Simulation summary

La$_2$O$_2$(SO$_4$) (lanthanum oxysulfate) (C2/c) was studied in RPBE, where its calculated smallest direct gap equals 4.73 eV. When La2O2(SO4) (C2/c) is measured, the band gap is 5.3 eV (monoclinic).

Within GGA-PBEsol, Li$_2$AuSi (F-43m) is found to have a total EPC strength λ of 0.413 and an electron MFP at 300 K of 11.40 nm.

Within EAM (force field), Ta4Pt3 (P6/mmm) is found to have a lowest zone-center optical phonon frequency (negative if imaginary) of 49.35 cm-1.

Within r²SCAN, Cr$_2$FeCo$_9$ (P4/mmm) is found to have a DOS at the Fermi level of 0.84 per eV per atom.

Within r²SCAN, TlAg$_2$AsO$_4$ (I-42m) is found to have an E above hull of 0.0 meV per atom, an energy of cohesion of 3.66 eV atom⁻¹, a density of 7.35 g/cm3 and a formation energy E$_f$ calculated with spin–orbit coupling (SOC) of -0.880 eV atom⁻¹.

FeCo$_3$Ge (Cmcm) was studied in r²SCAN, where its modulus of rigidity (G) equals 97 GPa.

Within r²SCAN, Y2Rh2Ag (P4/mbm) is found to have a ⟨q$_{Bader}$⟩(Y) of 1.66 e, a ⟨q$_{Bader}$⟩(Rh) of -1.37 e and a ⟨q$_{Bader}$⟩(Ag) of -0.59 e.

R-manganese dioxide was studied in r2SCAN+U, where its E above hull equals 0.0 meV per atom and its density equals 4.83 g/cm3. In experiments on MnO2 (Pnma), the density is 4.83 g/cm³ (ramsdellite, measured specific gravity).